With HSE06, we obtain for the Si_In–Zn_In pair in bixbyite In2O3 (Ia-3) (remark: the host may rearrange around Si_In–Zn_In(+2); shallow levels aren't counted) a highest charge state in which the defect is stable of 2 e.

Calculations on S on N's site next to a vacancy of Ga in wurtzite GaN (P63mc) with HSE06 (remark: S_N–v_Ga can rearrange into a lower defect; shallow levels aren't counted) yield a highest charge state in which the defect is stable of 1 e and a minimum stable charge of -2 e.

With HSE06, we obtain for the F_O–F_O pair in theta-Al2O3 (remark: shallow levels aren't counted) a highest charge state in which the defect is stable of 2 e and a minimum stable charge of -2 e.

With HSE06, we obtain for the Ga_Al–S_N pair in wurtzite AlN (remark: shallow levels aren't counted) a highest charge state in which the defect is stable of 1 e and a minimum stable charge of -1 e.

Calculations on the B_C–B_Si pair in 3C-SiC (F-43m) with HSE06 (remark: shallow levels aren't counted) yield a highest charge state in which the defect is stable of 1 e and a minimum stable charge of -2 e.

Calculations on C on Ge's site next to interstitial H in diamond-cubic Ge (Fd-3m) with HSE06 (remark: shallow levels aren't counted) yield a highest charge state in which the defect is stable of 0 e and a minimum stable charge of -1 e.